Q: What does DFT (r2SCAN) give for Sn$_{4}$PtRh$_{3}$ in Pm?
A: The elastic constant (C44) is 40.7 GPa, the elastic constant (C55) is 80.2 GPa, the elastic constant (C66) is 95.1 GPa, the elastic constant (C15) is 0.5 GPa, the elastic constant (C25) is -3.3 GPa and the elastic constant (C35) is 0.4 GPa.